Within r2SCAN+rVV10 with dielectric-dependent hybrid r2SCAN band edges, F-43m AlSb(100) on F-43m ZnTe(100), fit 2 is found to have a ΔEv (AlSb relative to ZnTe) of 0.16 eV.